DFT results

1. Zn2AgZr3 [P4/mmm, no. 123], neutral silver-on-zirconium antisite (Ag_{Zr}) (13-fold site), 24-atom supercell, referenced to the pure elements: SevenNet-0 (machine-learned potential) (remark: doubtful: it relaxed to a cell whose proportions differ from the given one's by over 8%) defect formation energy 0.29 eV
2. Cd3YbO4 [Cmmm, no. 65]: DFT (r2SCAN) absorption of a small sphere in water (400 to 700 nm) 3.0 μm²/μm³, absorption of a small sphere in water (700 to 1350 nm) 21 μm²/μm³
3. sinoite (Si2ON2): DFT (r2SCAN) mean electron mass 0.47 electron masses
4. Tl3PaI2Cl6 [C2/m]: r²SCAN+rVV10 nearest neighbours (Pa–Cl) 2.53 Å, nearest neighbours (Tl–Cl) 3.19 Å, nearest neighbours (Tl–I) 3.37 Å
5. PdTa3 [Cmmm, no. 65]: DFT (r2SCAN) shear modulus 59.0 GPa, Young's modulus 162 GPa, Poisson ratio 0.37, density 15.8 g/cm³, hydrostatic bulk modulus 207 GPa, universal anisotropy index 1.1
6. Ca4P6O19 [P-1, no. 2]: DFT (r2SCAN) electrons per atom (filled shells, P 3p) 1.1, band centre from the valence band top (filled shells, P 3p) -5.49 eV, electrons per atom (filled shells, O 2p) 5.1, band centre from the valence band top (filled shells, O 2p) -2.75 eV
7. Sn9In2Sr3 [Immm, no. 71]: DFT (r2SCAN) states at the Fermi level per eV per atom of its element (Sr 4d) 0.30, states at the Fermi level per eV per atom of its element (In 5s) 0.099, states at the Fermi level per eV per atom of its element (In 5p) 0.23, states at the Fermi level per eV per atom of its element (Sn 5s) 0.097, states at the Fermi level per eV per atom of its element (Sn 5p) 0.37
8. KInB2F8 [P-3, no. 147]: DFT (r2SCAN) mean electron mass 0.90 electron masses